We ran RPBE on the (0 1 0) surface of Zn3TeSe2 (space group Cc, no. 9) and found that its RPBE-calculated hydrogen adsorption energy ΔE_H* is 1.66 eV.